First-principles data

MgZnAl (space group P31m, No. 157), neutral antisite aluminum on the zinc sublattice (Al_Zn) (next to 3 Al and 6 Mg), 27 atoms per supercell
functional: r²SCAN
DOS near EF (about ±0.4 eV): 0.300 states/eV per atom